Within optPBE-vdW, Ge substituting for Al (next to 8 Al and 4 V) in VAl2 (Fddd) (1 in 32) is found to have an electronic DOS in a window of about ±0.4 eV centered on the Fermi energy of 0.675 states/eV per atom. GdFe2Si2 (I4/mmm) was studied in mBEEF, where its electronic DOS in a window of about ±0.4 eV centered on the Fermi energy equals 0.589 states/eV per atom, its spin polarisation in the vicinity of the Fermi level equals -40.03 % and its maximum local spin moment equals 6.905 μ_B. AlNbTiC (No. 164) (P3̄m1 ordering, 17% unlike pairs) was studied in PBEsol, where its electronic DOS in a window of about ±0.4 eV centered on the Fermi energy equals 0.361 states/eV per atom and its energy relative to the P3̄m1 ordering with 0% unlike pairs equals -8.672 meV/atom. Within PBEsol, Ta substituting for Cu in Au3Cu (Pm-3m) (1 in 8) is found to have an electronic DOS in a window of about ±0.4 eV centered on the Fermi energy of 0.421 states/eV per atom. Within r2SCAN+SOC, neutral germanium on the gallium site (GeGa) (site 3 of 3) in Ga₄ZnSr₂Ge₃ (No. 115) (supercell of 30 atoms) is found to have an electronic DOS in a window of about ±0.4 eV centered on the Fermi energy of 0.256 states/eV per atom. ZnCa₂NAs (No. 123) was studied in r2SCAN+SOC, where its electronic DOS in a window of about ±0.4 eV centered on the Fermi energy equals 0.090 states/eV per atom. Ca2V3O8 (C2/m) (-1.5% biaxial strain in the (001) plane) was studied in LDA, where its electronic DOS in a window of about ±0.4 eV centered on the Fermi energy equals 0.460 states/eV per atom, its spin polarisation in the vicinity of the Fermi level equals 92.85 % and its maximum local spin moment equals 1.067 μ_B. Within r2SCAN, Nb2C (Pnma) is found to have an electronic DOS in a window of about ±0.4 eV centered on the Fermi energy of 0.366 states/eV per atom.